Crystal & Space group & Case & Method & Remark & Result \\
\hline
CuMg$_{2}$As$_{2}$O$_{8}$ & P$\bar{1}$ & at a temperature of 600 K & DFT-r2SCAN & - & lattice thermal conductivity along the a axis 6.7 W/m·K; phonon thermal conductivity along b 5.4 W/m·K; κ$_{ph}$ ∥ c 4.7 W/m·K \\
MgHfCu4 & F-43m & - & optPBE-vdW & - & lowest q = 0 optical phonon frequency ν$_{opt}$ (minus sign if imaginary) 91.57 cm⁻¹ \\
N$_{2}$H$_{8}$MoF$_{6}$ & P$\bar{3}$m1 & - & r²SCAN+U+rVV10 & - & net magnetization 0.12 μB/atom \\
Ga$_{5}$CuTe$_{8}$ & C2 & - & r²SCAN+rVV10 & - & elastic constant C$_{46}$ 0.0 GPa \\
Zr2Co2Ga & Immm & - & DFT-r2SCAN & - & incompressibility 142 GPa \\
C12H24N2O6S2V & P1 & - & r²SCAN+rVV10 & - & elastic constant C$_{44}$ 5.3 GPa; elastic constant C$_{55}$ 3.6 GPa; elastic constant C$_{66}$ 7.0 GPa; elastic constant C$_{14}$ 0.5 GPa; elastic constant C$_{15}$ 3.1 GPa; elastic constant C$_{16}$ 0.9 GPa \\
amorphous Ta$_{2}$O$_{5}$-Al$_{2}$O$_{3}$ (molar ratio 85:15) & - & - & r²SCAN+rVV10 & a learned potential made the glass & density 7.030 g/cc; elastic modulus (E) 87.766 GPa; mean number of nearest neighbours around a cation 5.378; average bond length 1.933 Å; formation energy E$_{f}$ -3.039 eV atom⁻¹ \\
In$_{5}$CoY & P4/mmm & - & DFT-r2SCAN & - & ΔH$_{f}$ -0.31 eV atom⁻¹ \\
AlNi$_{6}$Nb & P$\bar{6}$m2 & - & DFT-r2SCAN & - & main component V$_{zz}$ of the EFG tensor at Nb -2.91 ×10²¹ V/m²; Nb quadrupolar asymmetry parameter η$_{Q}$ 0.00; magnitude of e²qQ/h at the Nb site 22.5 MHz; highest pure quadrupole resonance frequency of niobium 3.76 MHz; main component V$_{zz}$ of the EFG tensor at Al -0.13 ×10²¹ V/m²; Al quadrupolar asymmetry parameter η$_{Q}$ 0.00 \\
Zn$_{2}$PdRh & Fm$\bar{3}$m & - & DFT-r2SCAN & - & L* value 79; CIE 1976 a* coordinate -4; b* 5; chroma C* 7 \\
Ag$_{2}$BeGeTe$_{3}$Se & P1 & +1.5% biaxial strain parallel to (001) & PBEsol+D3 & - & calculated E$_{gap}$ 0.39 eV \\
CrTi2O5 & P-1 & - & r²SCAN+U shifted to the HSE06 gap & - & calculated offset of the absorption onset above the band gap 0.11 eV; energy at which direct absorption first reaches 10 per micrometre 2.07 eV; direct absorption coefficient at 589 nm 9.1 per μm; ideal PCE at 0.5 μm absorber thickness (direct transitions only) 27.2 % \\